DFT results

Calculations on titanium trisulfide (space group P2$_1$/m) with r2SCAN+rVV10 yield a phonon cut-off frequency ν$_{max}$ of 578 cm⁻¹, a centroid of the phonon DOS of 257 cm⁻¹, a Debye temperature from the mean phonon frequency of 493 K, a largest frequency gap in the phonon band structure of 144 cm⁻¹, a vibrational zero-point energy of 47.8 meV/atom and a specific heat at constant volume at 298 K of 0.600 J g⁻¹ K⁻¹.
Calculations on Al$_2$Zn$_2$CaSe$_6$ (space group P1) with r2SCAN+D3(BJ) yield a calculated bandgap of 2.41 eV.
Calculations on PdSi3 (space group I-4m2) with DFT (r2SCAN) yield a net magnetization of 0.00 Bohr magnetons per atom.
With r2SCAN+rVV10, we obtain for RbLiGa2Cl8 (space group R-3) a V$_{zz}$ at the Rb nucleus of 0.22 ×10²¹ V/m², a quadrupole asymmetry parameter for rubidium of 0.00, a modulus of the rubidium nuclear quadrupole coupling e²Qq/h of 0.723 MHz, a highest Rb NQR frequency of 0.362 MHz, a V$_{zz}$ at the Li nucleus of -0.009 ×10²¹ V/m² and a quadrupole asymmetry parameter for lithium of 0.00.
Calculations on holes in AlN (space group R3m) with HSE06 with spin–orbit coupling yield a thermopower at 300 K for a doping level of 1e+18 cm⁻³ of 615 μV K⁻¹, a thermopower at 300 K for a doping level of 1e+19 cm⁻³ of 418 μV K⁻¹, a thermopower at 300 K for a doping level of 1e+20 cm⁻³ of 238 μV K⁻¹ and a thermopower at 300 K for a doping level of 1e+21 cm⁻³ of 113 μV K⁻¹.
With DFT (r2SCAN), we obtain for K$_3$TlSe$_2$O$_6$ (space group P$\bar{3}$) an effective hole mass parallel to the ab plane of 0.72 mₑ and a hole effective mass along c of 2.2 mₑ.
With r2SCAN with HSE06 band edges, we obtain for In at the Cd position in Cd$_2$Cu$_2$Ba$_2$S$_5$ (space group C2/m) (growth conditions giving the lowest defect formation energy) an E$_{form}$ at the VBM (q = +1) of -0.49 eV and an E$_{form}$ at the VBM (q = -1) of 2.61 eV.
Calculations on InZnTlF$_6$ (space group Imma) with DFT (r2SCAN) yield an n-type DOS effective mass of 2.3 mₑ, an effective density of states for electrons at T = 300 K of 8.6e+19 cm⁻³, an energy of the next conduction band above the lowest one of 0.09 eV, a m$_h$* of 1.8 mₑ, a m$_{dh}$* of 2.1 mₑ and an effective density of states in the valence band at 300 K of 7.8e+19 cm⁻³.
With DFT (r2SCAN), we obtain for PuFeTl$_2$O$_8$ (space group P$\bar{1}$) an energy above the convex hull of 114 meV/atom, an E$_{coh}$ per atom of 4.37 eV atom⁻¹, a calculated density of 8.57 g cm⁻³ and a heat of formation with spin-orbit effects included of -1.487 eV atom⁻¹.
Calculations on HfCdRbF$_7$ (space group Cmcm) with DFT (r2SCAN) yield an energy above the convex hull of 0.0 meV/atom, an E$_{coh}$ per atom of 4.89 eV atom⁻¹, a calculated density of 5.28 g cm⁻³ and a heat of formation with spin-orbit effects included of -3.451 eV atom⁻¹.
With DFT (r2SCAN), we obtain for PtZn$_3$Nd$_4$Ba$_4$O$_{15}$ (space group P6$_3$mc) (remark: 4f levels left out) an energy above the convex hull of 0.0 meV/atom, a calculated density of 7.18 g cm⁻³ and a heat of formation with spin-orbit effects included of -2.694 eV atom⁻¹.
Calculations on Ca5As2OS (space group Cmc21) with DFT (r2SCAN) yield a shear modulus of 28.2 GPa, an E-modulus of 69.4 GPa, a ν of 0.23, a calculated density of 3.17 g cm⁻³, a bulk modulus of 41.0 GPa and a universal anisotropy index A^U of 1.2.
Calculations on Fe$_4$EuKP$_4$ (space group P4/mmm) with DFT (r2SCAN) yield an average partial charge on potassium by Bader partitioning of 0.80 e, an average partial charge on europium by Bader partitioning of 1.43 e, an average partial charge on iron by Bader partitioning of 0.50 e and an average partial charge on phosphorus by Bader partitioning of -1.06 e.
With r2SCAN+rVV10 shifted to the HSE06 gap, we obtain for C7H6CuMo2N4O7 (space group P-1) a direct absorption edge (α = 1 μm⁻¹) of 3.20 eV, a calculated blueshift of the absorption onset from the bandgap of 0.22 eV, a direct absorption edge (α = 10 μm⁻¹) of 3.22 eV, a 589 nm absorption coefficient due to k-conserving transitions of 0.00 per μm and a limiting efficiency of a 0.5-micrometre-thick solar cell based on the direct absorption spectrum of 2.0 %.
Calculations on YPt5 (space group P6/mmm) with DFT (r2SCAN) yield a volume of 18.0 A^3/atom.
With r2SCAN with spin–orbit coupling, we obtain for holes in PdRb$_2$C$_2$ (space group P$\bar{3}$m1) a maximum S²σ/τ at 300 K of 55 ×10¹⁰ W/(m K² s), a maximum S²σ/τ at 600 K of 98 ×10¹⁰ W/(m K² s) and a maximum S²σ/τ at 900 K of 130 ×10¹⁰ W/(m K² s).
Calculations on In$_4$SbS$_8$ (space group Cm) with r2SCAN+rVV10 (remark: the magnetic order is undecided) yield a maximum atomic magnetic moment μ$_{max}$ of 0.21 Bohr magnetons, a μ_0M_s of 0.04 T, an absolute DOS spin polarization at E$_F$ of 24 % and an energy gain of the FM state over the most stable alternative spin configuration of 0.0 meV per magnetic atom.
With hybrid DFT (HSE06), we obtain for CuAl (space group P6/mmm) (uniaxial strain ε = -2.4% along [1$\bar{1}$00]) a minimum optical phonon frequency ω$_{min}$ at the Γ point (imaginary modes negative) of 58.21 cm⁻¹.
With r2SCAN+U and HSE06, we obtain for calcite-type chromium borate a largest ω$_{LO}$ among the polar modes of 1392 cm⁻¹.
Calculations on Tl$_2$NaKCl$_8$ (space group I$\bar{4}$) with r2SCAN+rVV10 yield a volume of 27.6 A^3/atom.
Calculations on Hg3CdH4 (space group Immm) with r2SCAN+rVV10 yield a Hg 5d contribution to N(E$_F$) in states per eV per Hg atom of 0.004, a Cd 4d contribution to N(E$_F$) in states per eV per Cd atom of 0.003 and a H 1s contribution to N(E$_F$) in states per eV per H atom of 0.001.
Calculations on Y$_4$GeSe$_2$S (space group P2/m) with DFT (r2SCAN) yield a volume of 23.8 A^3/atom.
With a search for surface states (r2SCAN), we obtain for SnCaBa (space group Pnma) (remark: may differ on a face or cut of like energy) a calculated extent of unoccupied surface states into the band gap of 0.00 eV, a calculated extension of filled surface states into the gap from the valence band edge of 0.00 eV and a calculated energy range of the band gap covered by surface states of 0.00 eV.
Calculations on IrBiSr$_2$O$_6$ (space group R$\bar{3}$) with DFT (r2SCAN) yield an average Bader volume of Sr of 16.7 Å3, an average Bader volume of Bi of 16.6 Å3, an average Bader volume of Ir of 11.4 Å3 and an average Bader volume of O of 13.6 Å3.